Simulation summary

Q: What does DFT-PBE give for HfZrTi2S8 (space group Cmm2)?
A: The unit-cell volume (24 atoms) is 516.1 Å³.

Q: What does DFT-PBEsol give for AgNb₅ (space group Cmmm, orthorhombic)?
A: The volume of the unit cell (12 atoms) is 208.4 Å³.

Q: What does DFT (r2SCAN) give for Ca₃Ga₃O₁₂Sn₂ (space group Ia-3d, cubic)?
A: The conventional cell volume (160 atoms) is 1998 Å³.

Q: What does PET-MAD-S 1.6 (machine-learned potential) give for Cd₂Mg₃S₆Zn (space group P-4m2, tetragonal)?
A: The cell volume V (12 atoms) is 275.6 Å³.

Task: estimate the DFT (r2SCAN) result for Cu3AsS4 (space group I-42m).
Answer: unit cell volume 289.9 Å³ and number of atoms in the cell 16

Task: estimate the rVV10 result for Si₂Ta₂Zr (space group P4/mbm, tetragonal).
Answer: unit cell volume (Z = 2) 168.3 Å³ and volume per atom 16.83 Å³

Task: estimate the DFT (r2SCAN) result for Ta6W3Ru (space group P21/m).
Answer: unit cell volume 335.4 Å³ and number of atoms in the cell 20

Q: What does SevenNet-0 (machine-learned potential) give for GaInSe₂ (space group I222, orthorhombic)?
A: The volume of the unit cell is 430.7 Å³ and the number of formula units Z is 4.

Q: What does DFT (r2SCAN) give for C14 MoBe2 (space group P63/mmc)?
A: The cell volume is 124.3 Å³ and the number of formula units Z is 4.

Q: What does DFT (r2SCAN) give for Hg₂LiRbSb₂ (space group P-3m1, trigonal)?
A: The volume of the unit cell is 182.3 Å³, the number of formula units Z is 1 and the volume per atom is 30.38 Å³.

Task: estimate the GFN1-xTB (tight binding) result for Si2C (space group I-4m2).
Answer: cell volume 171.5 Å³ and number of formula units Z 4

Q: What does PET-MAD-S 1.6 (machine-learned potential) give for Sn5C4Ge (space group R3m)?
A: The unit-cell volume (hexagonal axes) is 541.1 Å³ and the number of formula units Z is 3.

Q: What does DFT-PBEsol give for AgGaSrZn (space group R3m, rhombohedral)?
A: The cell volume V (hexagonal axes, 12 atoms) is 277.0 Å³ and the volume per atom is 23.09 Å³.

Task: estimate the rVV10 result for CaPS₃ (space group R-3, rhombohedral).
Answer: unit-cell volume (hexagonal axes, Z = 6) 712.2 Å³ and volume per atom 23.74 Å³

Q: What does SCAN+rVV10 give for ordered Hf₀.₅Ti₀.₅PdCuAl (space group P-4m2, tetragonal)?
A: The volume of the conventional unit cell is 116.2 Å³ and the number of atoms in the cell is 8.

Q: What does DFT-PBEsol give for Ga3InS6 (space group R3)?
A: The unit cell volume (hexagonal axes) is 567.2 Å³, the number of formula units Z is 3 and the volume per atom is 18.91 Å³.

Q: What does DFT (r2SCAN) give for Be₈Ni₄Sc (space group I4/mmm, tetragonal)?
A: The volume of the conventional unit cell is 259.5 Å³ and the number of atoms in the cell is 26.

Q: What does MACE-MPA-0 (machine-learned potential) give for Mo₁₃Ta₃ (space group Pm-3m, cubic)?
A: The unit-cell volume (16 atoms) is 257.9 Å³ and the volume per atom is 16.12 Å³.

Q: What does DFT (r2SCAN) give for Al₃MgPd (space group Pnma, orthorhombic)?
A: The unit cell volume is 351.8 Å³ and the number of formula units Z is 4.

Q: What does DFT (r2SCAN) give for Si₂YZr (space group P2₁/m, monoclinic)?
A: The cell volume V is 156.3 Å³, the number of formula units Z is 2 and the volume per atom is 19.54 Å³.

Task: estimate the PET-OMAD-S (machine-learned potential) result for Pd₂W₃ (space group I4/mmm, tetragonal).
Answer: unit cell volume 150.7 Å³ and number of formula units Z 2

Q: What does DFT-PBEsol give for MgRhSb (space group F-43m)?
A: The volume of the unit cell is 235.8 Å³, the number of atoms in the cell is 12 and the volume per atom is 19.65 Å³.

Task: estimate the hybrid DFT (HSE06) result for ordered FrMg₀.₅Zn₀.₅I₃ (space group P-3m1, trigonal).
Answer: volume of the unit cell 428.2 Å³ and number of atoms in the cell 10

Task: estimate the PET-MAD-S 1.6 (machine-learned potential) result for KY2CuS4 (space group Cmcm).
Answer: conventional cell volume (Z = 4) 730.6 Å³